According to PBEsol, with the gap widened to HSE06's, ordered Mg0.5Zn0.5S [P-4m2] has an electronic permittivity with the gap widened to HSE06's of 4.4 and a static permittivity with the gap widened to HSE06's of 7.3.